Task: estimate the r²SCAN result for Ti2RhGa2 [No. 127].
Answer: ΔE_hull 78 meV atom⁻¹, E_coh 4.72 eV/atom, density of states at the Fermi level 0.69 per eV per atom, bare electronic specific heat coefficient γ 8.15 mJ/(mol K²) and D_calc 7.30 g/cm^3

Task: estimate the r²SCAN+U result for CrAm2TaO6 [C2/m].
Answer: ΔE_hull 31 meV atom⁻¹, density of states at the Fermi level 0.08 per eV per atom, bare electronic specific heat coefficient γ 1.8 mJ/(mol K²), D_calc 11.06 g/cm^3 and DFT+SOC formation energy -3.019 eV/atom

Task: estimate the r²SCAN+rVV10 result for La4SnBiN [Cmcm].
Answer: ΔE_hull 63 meV atom⁻¹, E_coh 5.12 eV/atom, density of states at the Fermi level 0.49 per eV per atom, bare electronic specific heat coefficient γ 8.12 mJ/(mol K²), D_calc 7.05 g/cm^3 and DFT+SOC formation energy -1.151 eV/atom

Q: What does r²SCAN give for Mn5FeCo6 [No. 65]?
A: The ΔE_hull is 60 meV atom⁻¹, the E_coh is 4.24 eV/atom, the density of states at the Fermi level is 0.71 per eV per atom, the bare electronic specific heat coefficient γ is 20.2 mJ/(mol K²) and the D_calc is 8.26 g/cm^3.

Q: What does r²SCAN give for La2CoNiGe4 [No. 38]?
A: The ΔE_hull is 0.0 meV atom⁻¹, the E_coh is 4.83 eV/atom, the density of states at the Fermi level is 0.33 per eV per atom, the bare electronic specific heat coefficient γ is 6.24 mJ/(mol K²) and the D_calc is 7.35 g/cm^3.

Q: What does r²SCAN give for WRh3Zn2 [P4/mmm]?
A: The ΔE_hull is 37 meV atom⁻¹, the E_coh is 4.90 eV/atom, the density of states at the Fermi level is 0.55 per eV per atom, the bare electronic specific heat coefficient γ is 7.74 mJ/(mol K²), the D_calc is 12.55 g/cm^3 and the DFT+SOC formation energy is -0.358 eV/atom.

Q: What does r²SCAN+rVV10 give for SrSnBi [No. 8]?
A: The ΔE_hull is 65 meV atom⁻¹, the E_coh is 3.27 eV/atom, the density of states at the Fermi level is 0.23 per eV per atom, the bare electronic specific heat coefficient γ is 1.65 mJ/(mol K²), the D_calc is 6.87 g/cm^3 and the DFT+SOC formation energy is -0.615 eV/atom.

Q: What does r²SCAN give for YPd2Ga [No. 194]?
A: The ΔE_hull is 5 meV atom⁻¹, the E_coh is 4.71 eV/atom, the density of states at the Fermi level is 0.53 per eV per atom, the bare electronic specific heat coefficient γ is 5.00 mJ/(mol K²) and the D_calc is 8.29 g/cm^3.

Q: What does r²SCAN+U give for LaNiO2 [No. 123]?
A: The ΔE_hull is 230 meV atom⁻¹, the density of states at the Fermi level is 0.11 per eV per atom, the bare electronic specific heat coefficient γ is 1.00 mJ/(mol K²) and the D_calc is 7.19 g/cm^3.

Task: estimate the r²SCAN result for Sr2Ag5Al3 [No. 72].
Answer: ΔE_hull 60 meV atom⁻¹, E_coh 3.10 eV/atom, density of states at the Fermi level 0.38 per eV per atom, bare electronic specific heat coefficient γ 8.9 mJ/(mol K²) and D_calc 6.01 g/cm^3

Q: What does r²SCAN give for Ba6AuZn2 [C2/m]?
A: The ΔE_hull is 54 meV atom⁻¹, the E_coh is 2.30 eV/atom, the density of states at the Fermi level is 0.87 per eV per atom, the bare electronic specific heat coefficient γ is 18.36 mJ/(mol K²), the D_calc is 4.79 g/cm^3 and the DFT+SOC formation energy is -0.232 eV/atom.

Task: estimate the r²SCAN result for Li2CoIn8 [No. 123].
Answer: ΔE_hull 23 meV atom⁻¹, E_coh 2.59 eV/atom, density of states at the Fermi level 0.35 per eV per atom, bare electronic specific heat coefficient γ 9.1 mJ/(mol K²) and D_calc 6.88 g/cm^3

Q: What does r²SCAN give for BaFeRuP2 [No. 119]?
A: The ΔE_hull is 48 meV atom⁻¹, the E_coh is 4.85 eV/atom, the density of states at the Fermi level is 0.21 per eV per atom, the bare electronic specific heat coefficient γ is 2.55 mJ/(mol K²) and the D_calc is 6.10 g/cm^3.

Task: estimate the r²SCAN+U result for Sr7CaCo3Fe5O24 [Cm].
Answer: ΔE_hull 33 meV atom⁻¹, density of states at the Fermi level 0.11 per eV per atom, bare electronic specific heat coefficient γ 10.8 mJ/(mol K²) and D_calc 5.47 g/cm^3

Q: What does r²SCAN give for RhIr2Pt [No. 160]?
A: The ΔE_hull is 29 meV atom⁻¹, the E_coh is 6.34 eV/atom, the density of states at the Fermi level is 1.15 per eV per atom, the bare electronic specific heat coefficient γ is 10.88 mJ/(mol K²), the D_calc is 19.73 g/cm^3 and the DFT+SOC formation energy is 0.001 eV/atom.

Q: What does r²SCAN give for Y5Ag2 [No. 15]?
A: The ΔE_hull is 45 meV atom⁻¹, the E_coh is 3.91 eV/atom, the density of states at the Fermi level is 0.80 per eV per atom, the bare electronic specific heat coefficient γ is 13.16 mJ/(mol K²) and the D_calc is 5.45 g/cm^3.